Calculated properties

Calculations on CsCaMnCl6 (space group C2) with r²SCAN+rVV10 yield a magnetic moment per formula unit of 4.00 μB.
Calculations on potassium hexabromostannate (space group P4̄) with r²SCAN+rVV10 yield a total spin moment per formula unit of 0.00 μB.
With r²SCAN+rVV10, we obtain for Bi₂Ge₅Te₈ (space group P3̄m1) a magnetic moment of 0.00 μB per formula unit.
With DFT-r2SCAN, we obtain for intermetallic CoFe (space group P6̄m2) (remark: another spin order may be lower) a magnetic moment of 4.60 μB/formula unit.